DFT results

[r2SCAN shifted to the HSE06 gap] BaEuAl4O8 in Imm2: refractive index at 589 nm for light polarized along a = 1.72, refractive index along the b axis at 589 nm = 1.72, index of refraction for c-polarized light (589 nm) = 1.73
[r2SCAN shifted to the HSE06 gap] K2AgAsO4 in I-4: ordinary refractive index at 589 nm = 1.74, index of refraction for c-polarized light (589 nm) = 1.72
[r2SCAN+rVV10 shifted to the HSE06 gap] ordered Sr1.5Ca0.5NI in Cm: index of refraction for c-polarized light (589 nm) = 2.32, refractive index along the b axis at 589 nm = 2.32, refractive index at 589 nm normal to the bc plane = 2.39
[r2SCAN shifted to the HSE06 gap] SrGa4O7 in Pmn2_1: refractive index at 589 nm for light polarized along a = 1.77, refractive index along the b axis at 589 nm = 1.75, index of refraction for c-polarized light (589 nm) = 1.76
[r2SCAN shifted to the HSE06 gap] LaTcO4Br in C2/m: refractive index along the b axis at 589 nm = 1.91, index of refraction at 22° to the a-axis for a wavelength of 589 nm = 2.09, principal refractive index at 589 nm (axis inclined 35° to c) = 2.14
[r2SCAN+U shifted to the HSE06 gap] Ag2CoPdF6 in P-1: principal refractive index at 589 nm (axis inclined 11° to c) = 1.91, index of refraction at 41° to the a-axis for a wavelength of 589 nm = 1.93, refractive index at 589 nm for light polarized at 44° to b = 2.04
[r2SCAN+rVV10 shifted to the HSE06 gap] SrLaAuTe2Se in Cmcm: refractive index at 589 nm for light polarized along a = 3.50, refractive index along the b axis at 589 nm = 3.54, index of refraction for c-polarized light (589 nm) = 3.40
[r2SCAN+rVV10 shifted to the HSE06 gap] ZnInAlTe2Se2 in C2: refractive index n for 589 nm light polarised normal to (001) = 2.93, refractive index along the b axis at 589 nm = 2.94, refractive index at 589 nm for light polarized along a = 3.34
[r2SCAN+rVV10 shifted to the HSE06 gap] Rb3TbSc2Se6 in C2/m: refractive index n for 589 nm light polarised normal to (001) = 2.39, refractive index along the b axis at 589 nm = 2.60, refractive index at 589 nm for light polarized along a = 2.60
[r2SCAN shifted to the HSE06 gap] SrDy2O4 in Pnma: refractive index at 589 nm for light polarized along a = 1.93, refractive index along the b axis at 589 nm = 1.97, index of refraction for c-polarized light (589 nm) = 1.95
[r2SCAN+rVV10 shifted to the HSE06 gap] TlCrGeSe3 in P2_1/m: principal refractive index at 589 nm (axis inclined 34° to c) = 3.60, index of refraction at 52° to the a-axis for a wavelength of 589 nm = 3.78, refractive index along the b axis at 589 nm = 4.64
[r2SCAN shifted to the HSE06 gap] As2O5 in P41212: ordinary refractive index at 589 nm = 1.84, index of refraction for c-polarized light (589 nm) = 1.82
[r2SCAN shifted to the HSE06 gap] NaPdF3 in P2_1/m: principal refractive index at 589 nm (axis inclined 7° to c) = 1.70, refractive index at 589 nm nearly normal to the bc plane = 1.77, refractive index along the b axis at 589 nm = 1.89
[r2SCAN+rVV10 shifted to the HSE06 gap] C4H14CuK2N6O8 in P2_1/c: index of refraction at 28° to the a-axis for a wavelength of 589 nm = 1.47, principal refractive index at 589 nm (axis inclined 16° to c) = 1.66, refractive index along the b axis at 589 nm = 1.68
[r2SCAN shifted to the HSE06 gap] RbCuF5 in P4/mmm: ordinary refractive index at 589 nm = 1.84, index of refraction for c-polarized light (589 nm) = 3.89
[r2SCAN shifted to the HSE06 gap] YAM (YAM): index of refraction for c-polarized light (589 nm) = 1.83, refractive index along the b axis at 589 nm = 1.84, refractive index at 589 nm normal to the bc plane = 1.84; vs measured: Y4Al2O9 (phase not stated): refractive index = 1.76 (sputtered film, middle of transparent range)